First-principles data

With r²SCAN, we obtain for monoclinic K$_{2}$In$_{2}$SiS$_{4}$ (P2$_{1}$, no. 4) a unit cell volume of 523.3 Å³ and a number of formula units Z of 2.